Computed values

At the r2SCAN+rVV10 with HSE06 band edges level, antifluorite PtK2Cl6 (remark: only lower bounds) shows an EC − EF at the n-type dopability limit of -0.37 eV.

According to r2SCAN+rVV10 with HSE06 band edges, α-GeSe (space group Pnma, #62) has an EC − EF at the n-type dopability limit of 0.45 eV.

According to r2SCAN with HSE06 band edges, triclinic Ba3V2O18P4 (space group P-1, #2) (remark: only lower bounds) has an EC − EF at the n-type dopability limit of 0.04 eV.

According to r2SCAN with HSE06 band edges, orthorhombic CaC2O4 (space group Pmna, #53) (remark: only lower bounds) has an EC − EF at the n-type dopability limit of 0.33 eV.

According to r2SCAN with HSE06 band edges, orthorhombic Ag2SO4 (space group Fddd, #70) has an EC − EF at the n-type dopability limit of 1.52 eV.